Task: estimate the DFT-LDA result for ordered Ga$_{0.75}$Al$_{0.25}$As$_{0.25}$P$_{0.75}$ in No. 25.
Answer: unit cell volume (8 atoms) 162.9 Å³

Q: What does r2SCAN+U give for PbMn3(BO3)4 in R32?
A: The conventional cell volume (hexagonal axes) is 609.0 Å³, the number of formula units Z is 3 and the volume per atom is 10.15 Å³.

Q: What does r2SCAN meta-GGA give for Hf$_{4}$Ni$_{15}$Sn in No. 123?
A: The cell volume is 251.6 Å³, the number of atoms in the cell is 20 and the volume per atom is 12.58 Å³.

Task: estimate the PBE+D3(BJ) result for ZrWAg$_{2}$S$_{4}$ in No. 156.
Answer: conventional cell volume 145.3 Å³ and number of atoms in the cell 8

Q: What does r2SCAN meta-GGA give for MgLu2SiO6 in I4/m?
A: The volume of the conventional unit cell (Z = 2) is 198.7 Å³.

Task: estimate the DFT (PBE) result for Tb$_{2}$RuGe$_{2}$ in No. 12.
Answer: conventional cell volume 420.6 Å³ and number of formula units Z 4

Q: What does DFT (PBE) give for GaTeBr in No. 14?
A: The unit cell volume (Z = 4) is 443.3 Å³.

Task: estimate the PET-OMAD-S (machine-learned potential) result for Ir$_{3}$CuAl$_{4}$ in No. 123.
Answer: unit cell volume (Z = 1) 106.3 Å³ and volume per atom 13.29 Å³